Simulation summary

crystal & symmetry & case & functional & remark & result \\
\hline
ordered Zr$_{0.75}$Ti$_{0.25}$O$_{2}$ & No. 121 & -0.8% biaxial strain in the (001) plane & GGA-PBEsol & - & volume 10.8 A^3/atom \\
strontium chromium molybdenum oxide (Sr$_{3}$Cr$_{2}$MoO$_{9}$) & No. 164 & - & r2SCAN+U & has imaginary modes; without LO-TO splitting & highest-frequency Γ mode without LO–TO splitting 809 cm⁻¹ \\
intermetallic Sc$_{2}$MgHf & No. 123 & - & r²SCAN & - & G 37.3 GPa; modulus of elasticity 93.4 GPa; Poisson's ratio 0.25; theoretical density 5.19 g/cm^3; bulk modulus B 62.7 GPa; universal elastic anisotropy index 2.6 \\
C$_{4}$H$_{10}$N$_{4}$O$_{2}$ & No. 14 & +5.4% shear strain between [010] and [001] & HSE06+BSE & - & E$_{b}$ (lowest direct exciton) 1.438 eV; first bright exciton energy E$_{X}$ 4.885 eV; refractive index at λ = 589 nm from the Bethe–Salpeter equation 1.763 \\
V$_{3}$SI$_{7}$ & No. 8 & - & r2SCAN+U+rVV10 & - & VBM offset between the two spin channels 0.13 eV; energy separation between the spin-up and spin-down conduction band minima 1.41 eV \\
HfZrO4 & Pc & Sc on Hf's site next to Y on Hf's site, an ordered alloy & r²SCAN & the host may rearrange around Sc_Hf–Y_Hf(+2); the host may rearrange around Sc_Hf–Y_Hf(+1) & (+1/+2) double donor level above the valence band -0.15 eV \\
tantalum monoxide & No. 221 & - & r²SCAN & - & ΔE$_{f}$ -2.16 eV per atom \\
strontium aluminum sulfide (SrAl$_{4}$S$_{7}$) & No. 31 & - & r²SCAN & signs depend on the cell's orientation & Pockels coefficient r$_{33}$ 3.74 pm/V; Pockels coefficient r$_{23}$ 1.92 pm/V; Pockels coefficient r$_{13}$ 0.99 pm/V; Pockels coefficient r$_{51}$ 0.37 pm/V; Pockels coefficient r$_{42}$ -0.34 pm/V \\